Simulation summary

HSE06 gives the tellurium vacancy in BaSc<sub>2</sub>Te<sub>4</sub> (Pnma) (site 4c at 0.38 0.25 0.53) (remark: further charges may be stable) a (2+/+) level relative to the valence band maximum of 0.95 eV, a (2+/+) level's depth below the conduction band minimum of 0.09 eV, a (+/0) level relative to the valence band maximum of 1.02 eV and a (+/0) level's depth below the conduction band minimum of 0.02 eV.
r²SCAN+rVV10 predicts that SrTa<sub>3</sub>Se<sub>6</sub> (P6<sub>3</sub>/mcm) has a D(E<sub>F</sub>) of 0.37 per eV per atom.
HSE06 gives F on O's site in KH3Se2O8 (P21/c) (site 4e at 0.38 0.22 0.88) a (+/−) level relative to the valence band maximum of 2.77 eV and a (+/−) level's depth below the conduction band minimum of 3.05 eV.
r²SCAN+rVV10 predicts that ZrNbMoS<sub>5</sub> (Cmcm) has a theoretical energy band gap of 0.2 eV.
r2SCAN gives As on Si's site next to P on Ge's site in zinc-blende SiGe (F-43m) (an ordered alloy) (remark: As_Si–P_Ge(+2) can rearrange into a lower defect; As_Si–P_Ge can rearrange into a lower defect) a binding energy E<sub>b</sub> (energy cost of separating the pair) for As<sub>Si</sub><sup>+</sup> + P<sub>Ge</sub><sup>+</sup> → (As<sub>Si</sub>-P<sub>Ge</sub>)<sup>2+</sup> of -0.69 eV.
HSE06 gives MnPo (F-43m) a theoretical energy band gap of 2.2 eV.
r2SCAN predicts that Cs<sub>4</sub>PtO<sub>4</sub> (C2/m) (-1.5% biaxial strain in the (001) plane) has a density of states within about 0.2 eV of the Fermi energy of 1.169 states/eV per atom, a strain energy of 2.560 meV/atom and a mean in-plane stress (negative in compression) of -1.113 GPa.
r2SCAN predicts that BaMg6Sn2 (P4/mmm) has a bare conduction-electron plasma energy E<sub>p</sub> of 4.35 eV, a minimum unscreened plasma energy over polarizations of 4.10 eV, a lowest-energy plasmon of 11.10 eV, a plasmonic figure of merit −ε′/ε″ at 633 nm of 0.50, a percentage of solar radiation absorbed by an opaque slab of 34 % and a visible light transmittance of a 10 nm film of 19 %.
r²SCAN+U gives LiMnTiF<sub>6</sub> (P321) an elastic shear modulus of 32.1 GPa, a Young's modulus of 85.1 GPa, a Poisson's ratio σ of 0.33, a crystal density of 3.58 g/cm³, a B of 81.4 GPa and a universal elastic anisotropy index of 0.64. Experimentally, it has a density of 3.571 g/cm³ (trigonal, LiMnGaF6 type, X-ray density).
r2SCAN predicts that MgAgGa (Pmma) has a bare conduction-electron plasma energy E<sub>p</sub> of 7.57 eV, a minimum unscreened plasma energy over polarizations of 6.25 eV, a lowest-energy plasmon of 11.16 eV, a plasmonic figure of merit −ε′/ε″ at 633 nm of 0.72, a percentage of solar radiation absorbed by an opaque slab of 20 % and a visible light transmittance of a 10 nm film of 15 %.
r²SCAN+SOC gives MoMnSi (P-62m) a Mo orbital magnetic moment (spin quantization axis along [210]) of 0.001 μB and a m<sub>L</sub>(Mo) with spins along the c direction of 0.002 μB.
HSE06+SOC predicts that valence-band holes in Ba<sub>2</sub>GeAs<sub>2</sub> (P2<sub>1</sub>/c) has a thermoelectric power at 600 K and a carrier density of 1e+18 cm⁻³ of 599 uV/K, a thermoelectric power at 600 K and a carrier density of 1e+19 cm⁻³ of 403 uV/K, a thermoelectric power at 600 K and a carrier density of 1e+20 cm⁻³ of 222 uV/K and a thermoelectric power at 600 K and a carrier density of 1e+21 cm⁻³ of 89 uV/K.
r2SCAN predicts that the neutral copper vacancy in WPt<sub>6</sub>Cu<sub>5</sub> (Cmmm) (site 2d at 0 0 0.5, Cu-rich) has a defect formation enthalpy ΔH<sub>f</sub> of 0.9 eV.
r2SCAN predicts that TiGeRuO<sub>6</sub> (Cmm2) has a magnetization M of 0.0 μB per atom.
PBEsol gives ZrNbSn2Sb2 (P4mm) a stiffness matrix element C33 of 225.1 GPa, a stiffness matrix element C44 of 61.14 GPa, a ν (Hill average) of 0.234, a longitudinal sound velocity v<sub>l</sub> (polycrystalline) of 4.908 km/s, a speed of sound (shear waves, polycrystal) of 2.894 km/s and an elastic Debye temperature θ<sub>D</sub> of 339.2 K.
r²SCAN+rVV10 gives the Tl2PtCl6(110)/SiO2(100) [P4_12_12] interface an interface dipole of 0.319 eV.